DFT results

Ni2AgSb in Fm-3m, No. 225, cell parameters taken from Ni2CuSb | BEEF-vdW | net magnetic moment μ: 0.0 μB/atom
Er2CuCd in Fm-3m, No. 225 | r2SCAN meta-GGA (remark: 4f moments left out) | net magnetic moment μ: 0.0 μB/atom
Ga2TiO5 in P2_1/c, No. 14 | HSE06 hybrid DFT | net magnetic moment μ: 0.0 μB/atom
Sr2Pd2In in Immm, No. 71 | r2SCAN meta-GGA | net magnetic moment μ: 0.1 μB/atom